{"formula": "Mg2In2SeS4", "sg": "P-3m1", "xc": "r2SCAN+rVV10", "vibrational contribution to the entropy at 50 K [J/(mol K)]": 32.4, "vibrational contribution to the entropy at 100 K [J/(mol K)]": 93.6, "vibrational contribution to the entropy at 200 K [J/(mol K)]": 202.5, "vibrational contribution to the entropy at 298 K [J/(mol K)]": 280.8, "vibrational contribution to the entropy at 600 K [J/(mol K)]": 430.2, "vibrational contribution to the entropy at 1000 K [J/(mol K)]": 543.6}
{"formula": "Ba3MgTaNbO9", "sg": "P3m1", "xc": "DFT (r2SCAN)", "vibrational contribution to the entropy at 50 K [J/(mol K)]": 26, "vibrational contribution to the entropy at 100 K [J/(mol K)]": 93, "vibrational contribution to the entropy at 200 K [J/(mol K)]": 231, "vibrational contribution to the entropy at 298 K [J/(mol K)]": 342, "vibrational contribution to the entropy at 600 K [J/(mol K)]": 573, "vibrational contribution to the entropy at 1000 K [J/(mol K)]": 758}
{"formula": "Ho2SiO4S", "sg": "Pbcm", "xc": "DFT (r2SCAN)", "vibrational contribution to the entropy at 50 K [J/(mol K)]": 12.8, "vibrational contribution to the entropy at 100 K [J/(mol K)]": 44.8, "vibrational contribution to the entropy at 200 K [J/(mol K)]": 111.2, "vibrational contribution to the entropy at 298 K [J/(mol K)]": 164.8, "vibrational contribution to the entropy at 600 K [J/(mol K)]": 281.6, "vibrational contribution to the entropy at 1000 K [J/(mol K)]": 377.6}
{"formula": "Ca3MgSe4", "sg": "P4/mmm", "xc": "r2SCAN+rVV10", "vibrational contribution to the entropy at 50 K [J/(mol K)]": 28.8, "vibrational contribution to the entropy at 100 K [J/(mol K)]": 97.6, "vibrational contribution to the entropy at 200 K [J/(mol K)]": 208.0, "vibrational contribution to the entropy at 298 K [J/(mol K)]": 281.6, "vibrational contribution to the entropy at 600 K [J/(mol K)]": 417.6, "vibrational contribution to the entropy at 1000 K [J/(mol K)]": 518.4}
{"formula": "Rb2PO3F", "sg": "Pnma", "xc": "DFT (r2SCAN)", "vibrational contribution to the entropy at 50 K [J/(mol K)]": 36.4, "vibrational contribution to the entropy at 100 K [J/(mol K)]": 88.9, "vibrational contribution to the entropy at 200 K [J/(mol K)]": 159.6, "vibrational contribution to the entropy at 298 K [J/(mol K)]": 210.0, "vibrational contribution to the entropy at 600 K [J/(mol K)]": 312.2, "vibrational contribution to the entropy at 1000 K [J/(mol K)]": 395.5}
{"formula": "ordered W0.75Mo0.25Te1.5Se0.5", "sg": "P-6m2", "xc": "r2SCAN+rVV10", "vibrational contribution to the entropy at 50 K [J/(mol K)]": 12.0, "vibrational contribution to the entropy at 100 K [J/(mol K)]": 37.2, "vibrational contribution to the entropy at 200 K [J/(mol K)]": 78.0, "vibrational contribution to the entropy at 298 K [J/(mol K)]": 105.6, "vibrational contribution to the entropy at 600 K [J/(mol K)]": 156.3, "vibrational contribution to the entropy at 1000 K [J/(mol K)]": 194.1}
{"formula": "FeSb2O6", "sg": "P4_2/mnm", "xc": "r2SCAN+U", "vibrational contribution to the entropy at 50 K [J/(mol K)]": 5.4, "vibrational contribution to the entropy at 100 K [J/(mol K)]": 29.7, "vibrational contribution to the entropy at 200 K [J/(mol K)]": 93.6, "vibrational contribution to the entropy at 298 K [J/(mol K)]": 152.1, "vibrational contribution to the entropy at 600 K [J/(mol K)]": 283.5, "vibrational contribution to the entropy at 1000 K [J/(mol K)]": 392.4}
{"formula": "Mg2TaMoO6", "sg": "R3", "xc": "r2SCAN+U", "vibrational contribution to the entropy at 50 K [J/(mol K)]": 7, "vibrational contribution to the entropy at 100 K [J/(mol K)]": 33, "vibrational contribution to the entropy at 200 K [J/(mol K)]": 104, "vibrational contribution to the entropy at 298 K [J/(mol K)]": 170, "vibrational contribution to the entropy at 600 K [J/(mol K)]": 319, "vibrational contribution to the entropy at 1000 K [J/(mol K)]": 440}
{"formula": "Rb2PtH6", "sg": "Fm-3m", "xc": "DFT (r2SCAN)", "vibrational contribution to the entropy at 50 K [J/(mol K)]": 39.6, "vibrational contribution to the entropy at 100 K [J/(mol K)]": 83.7, "vibrational contribution to the entropy at 200 K [J/(mol K)]": 141.3, "vibrational contribution to the entropy at 298 K [J/(mol K)]": 182.7, "vibrational contribution to the entropy at 600 K [J/(mol K)]": 279.9, "vibrational contribution to the entropy at 1000 K [J/(mol K)]": 370.8}
{"formula": "tetragonal Zr2Cu", "xc": "DFT (r2SCAN)", "vibrational contribution to the entropy at 50 K [J/(mol K)]": 14.4, "vibrational contribution to the entropy at 100 K [J/(mol K)]": 43.2, "vibrational contribution to the entropy at 200 K [J/(mol K)]": 86.7, "vibrational contribution to the entropy at 298 K [J/(mol K)]": 114.9, "vibrational contribution to the entropy at 600 K [J/(mol K)]": 166.2, "vibrational contribution to the entropy at 1000 K [J/(mol K)]": 204.0}
{"formula": "orthorhombic CaNbO3", "xc": "DFT (r2SCAN)", "vibrational contribution to the entropy at 50 K [J/(mol K)]": 4.0, "vibrational contribution to the entropy at 100 K [J/(mol K)]": 21.0, "vibrational contribution to the entropy at 200 K [J/(mol K)]": 63.5, "vibrational contribution to the entropy at 298 K [J/(mol K)]": 100.0, "vibrational contribution to the entropy at 600 K [J/(mol K)]": 177.0, "vibrational contribution to the entropy at 1000 K [J/(mol K)]": 238.0}
{"formula": "RbF·H2O", "sg": "Pnma", "xc": "DFT (r2SCAN)", "vibrational contribution to the entropy at 50 K [J/(mol K)]": 20.0, "vibrational contribution to the entropy at 100 K [J/(mol K)]": 49.5, "vibrational contribution to the entropy at 200 K [J/(mol K)]": 91.5, "vibrational contribution to the entropy at 298 K [J/(mol K)]": 121.0, "vibrational contribution to the entropy at 600 K [J/(mol K)]": 181.5, "vibrational contribution to the entropy at 1000 K [J/(mol K)]": 232.5}